Computed values

## ScIrGa (P-6m2)
PBEsol results
cell volume V (Z = 1): 49.06 Å³